DFT results

r²SCAN gives NiSi$_4$P$_4$ in P1 a computed bandgap of 0.0 eV.
r²SCAN with HSE06's shift gives melt-quenched amorphous silicon zirconium oxynitride (Si$_{0.88}$Zr$_{0.12}$O$_{0.412}$N$_{1.059}$) (remark: a learned potential made the glass) a computed Tauc gap of 3.912 eV and a refractive index at 633 nm of 1.991.
r²SCAN predicts that La$_2$Rh$_4$GaSb$_3$ in P$\bar{4}$m2 has a d ln μ/d ln V of the magnetic moment μ of 5.47 and a bulk modulus (K) of 123 GPa.
r²SCAN predicts that K2BO2(OH) in Pnma has a ⟨q$_{Bader}$⟩(K) of 0.85 e, a ⟨q$_{Bader}$⟩(H) of 0.61 e, a ⟨q$_{Bader}$⟩(B) of 2.38 e and a ⟨q$_{Bader}$⟩(O) of -1.57 e.
r²SCAN+rVV10 gives MnTaTe$_4$ in P$\bar{3}$m1 a net spin moment of 0.6 μ_B/atom.
r²SCAN+rVV10 gives ZrTi$_2$Te$_4$ in C2/m a modulus of rigidity (G) of 37.8 GPa, a Young's modulus of elasticity of 92.3 GPa, a Poisson's ratio σ of 0.22, a mass density of 6.43 g/cm³, a bulk modulus (K) of 55.0 GPa and a universal anisotropy index A^U of 0.38.
r²SCAN gives RbGaH$_2$AsO$_4$F$_3$ in C2/c a V$_{zz}$ at the As nucleus of -4.33 ×10²¹ V/m², a (V$_{xx}$ − V$_{yy}$)/V$_{zz}$ at the As site of 0.84, an unsigned quadrupole coupling constant (QCC) of As of 32.6 MHz and a highest pure quadrupole resonance frequency of arsenic of 18.1 MHz.
r²SCAN+rVV10 gives Cs$_2$NaRuCl$_6$ in P$\bar{3}$m1 a VB1–VB2 splitting in the spin channel of the VBM of 0.03 eV.
r²SCAN gives Cr3Si-type V$_3$Ni a minimum V–V interatomic distance of 2.32 Å and a distance between the nearest vanadium and nickel atoms of 2.59 Å.
r²SCAN+D3(BJ) predicts that HfNb$_3$S$_6$Te$_2$ in P3m1 has a mass density of 5.719 g/cm³, a ⟨d$_{NN}$⟩ of 2.546 Å, a cell length a of 3.469 Å, a unit-cell parameter c of 25.20 Å and a Nb-site bond length averaged over the 6 nearest neighbours of 2.588 Å.
r²SCAN predicts that Mg$_2$VN$_3$ in Cmc2$_1$ has an ε$_{inf}$ of 5.69, an ε$_{ionic}$ of 6.19, a refraction index of 2.39, a Δn of 0.109, a reflectivity below the band gap of 0.167 and an electronic polarisability of 10.5 Å³ per formula unit.
r²SCAN+rVV10 with HSE06 band edges gives a $\mathrm{Fe_{In}}$ center in In$_2$Se$_3$ in Cc (site at 0.03 0.26 0.5, multiplicity 4, Wyckoff letter a) an ε(0/-1) − E$_v$ of 1.08 eV and an E$_c$ − ε(0/-1) of 0.40 eV.
HSE06 with spin–orbit coupling gives In0.6875Ga0.3125As0.625Sb0.375/MgS0.5625Te0.4375 on InAs(110) a valence band lineup (In$_{0.6875}$Ga$_{0.3125}$As$_{0.625}$Sb$_{0.375}$ measured from MgS$_{0.5625}$Te$_{0.4375}$) of 1.396 eV, a computed bandgap of In$_{0.6875}$Ga$_{0.3125}$As$_{0.625}$Sb$_{0.375}$ of 0.167 eV and a computed bandgap of MgS$_{0.5625}$Te$_{0.4375}$ of 2.732 eV.
r²SCAN with HSE06 band edges predicts that Al on Si's site in Ba3Si2B6O16 in P-1 (remark: further charges may be stable) has a zero-phonon line (ZPL) for electron capture at q = 0 of 5.79 eV, an E$_{rel}$ (e⁻ capture at q = 0) of 1.41 eV, an average phonon energy ⟨ħω⟩ for electron trapping at a defect of charge 0 of 93 meV, a lower bound on the Huang–Rhys factor S for electron capture in charge state 0 of 15.1, a classical barrier for nonradiative electron capture in the 0 charge state of 3.40 eV and an E$_{em}$ (radiative e⁻ capture, initial charge 0) of 4.38 eV.
r²SCAN gives ZrNi2As2 in I4/mmm a lowest ω$_{opt}$(Γ) (< 0 if imaginary) of 106.4 cm-1.
r²SCAN predicts that BaIr3Ga2 in P6/mmm has an elastic modulus c$_{11}$ of 245 GPa, an elastic modulus c$_{12}$ of 80.4 GPa, an elastic modulus c$_{13}$ of 122 GPa, an elastic modulus c$_{33}$ of 271 GPa and an elastic modulus c$_{44}$ of 78.7 GPa.
r²SCAN predicts that Ti5Fe4In in P4/mmm has a net spin moment of 0.2 μ_B/atom.
r²SCAN+rVV10 gives SrPu3Br8 in R-3m an E$_{form}$ of -1.9 eV/atom.
r²SCAN+D3(BJ) predicts that CsBrF$_2$ in R$\bar{3}$m has an atomic volume of 23 A^3/atom.
r²SCAN gives YZn$_3$ in Pnma an orbital-resolved DOS at E$_F$ for Y 4d (eV⁻¹ per Y atom) of 0.98 and an orbital-resolved DOS at E$_F$ for Zn 3d (eV⁻¹ per Zn atom) of 0.010.
GGA-PBEsol predicts that SrWO$_4$ in I4$_1$/a (lattice fixed to that of BaWO$_4$) has a lowest ω$_{opt}$(Γ) (< 0 if imaginary) of 64.27 cm-1, a ⟨ε$_∞$⟩ of 3.301, a n$_{avg}$ (long-wavelength limit, mean over directions) of 1.817 and an optical anisotropy Δn (n$_e$ − n$_o$) of 0.005. Experimentally, unstrained SrWO4 (scheelite, I41/a) has a refractive index of 1.9157 (single crystal, at 435.8 nm, along c, minimum deviation prism).
r²SCAN gives La2MgIn5 in I4/mmm an elastic modulus c$_{11}$ of 102 GPa, an elastic modulus c$_{12}$ of 18.7 GPa, an elastic modulus c$_{13}$ of 34.4 GPa, an elastic modulus c$_{33}$ of 104 GPa, an elastic modulus c$_{44}$ of 39.2 GPa and an elastic modulus c$_{66}$ of 31.1 GPa.
PET-OMat-S (machine-learned potential) predicts that RbLi2AsBr6 in R-3 (remark: without LO-TO splitting) has a highest-frequency Γ mode without LO–TO splitting of 271 cm-1.
r²SCAN+U+rVV10 shifted to the HSE06 gap predicts that Sr$_2$CrO$_3$Br in P4/nmm has an index of refraction at 589 nm for light polarized perpendicular to the c-axis of 1.98 and a refractive index along the c axis at 589 nm of 2.00.
r²SCAN predicts that Ta$_6$Cr$_5$Fe in Immm has a ρλ along the worst axis of 11.1 ×10⁻¹⁶ Ω m² and a transport spin polarization P$_t$ of -14 %.
PET-OMat-S (machine-learned potential) gives MgHgS$_2$ in Cm (biaxially strained by +2% in the (001) plane, cell otherwise fixed) an elastic strain energy of 7.017 meV/atom and an average in-plane stress (tensile positive) of 2.158 GPa.
r²SCAN with HSE06 band edges predicts that a film of K on AlP (110) (remark: this method failed a lab check: a barrier's change between two contacts on one III–V crystal; this method failed a lab check: a barrier's change between two nitrides or other such compounds on Si or Ge) has an n-SBH of 0.41 eV and a p-SBH of 1.85 eV.
r²SCAN+U and HSE06 gives NaNi(SO$_4$)F·2H$_2$O in P2$_1$/m an ε$_{inf}$ of 2.38, an ε$_{ionic}$ of 3.87, a refraction index of 1.54, a Δn of 0.042, a reflectivity below the band gap of 0.046 and an electronic polarisability of 10.0 Å³ per formula unit.
r²SCAN gives SmIr$_2$B$_2$ in Fddd a V$_{zz}$ at the B nucleus of 1.29 ×10²¹ V/m², a (V$_{xx}$ − V$_{yy}$)/V$_{zz}$ at the B site of 0.98, an unsigned quadrupole coupling constant (QCC) of B of 1.26 MHz and a highest pure quadrupole resonance frequency of boron of 0.726 MHz.
HSE predicts that Rb$_2$F$_3$ in Cmc2$_1$ has a computed bandgap of 2.4 eV.
r²SCAN gives MgZrO3 in R3c a powder SHG coefficient of 3.56 pm/V, a largest nonlinear optical coefficient d with fundamental and second harmonic polarised in the same direction of 7.97 pm/V and a Miller δ of 0.130 pm/V.
HISS predicts that alpha-YC$_2$ (biaxially strained by +2% in the (001) plane, cell otherwise fixed) has a lowest ω$_{opt}$(Γ) (< 0 if imaginary) of 304.0 cm-1.